{"formula": "orthorhombic Ba₃ZnO₄", "sg": "Pnma, #62", "xc": "r²SCAN+rVV10", "volume of the unit cell (Z = 4) [Å³]": 558.7}
{"formula": "monoclinic Sr₂CaTeO₆", "sg": "C2/m, #12", "xc": "PET-OMat-S (machine-learned potential)", "volume of the unit cell [Å³]": 288.4, "number of formula units Z": 2}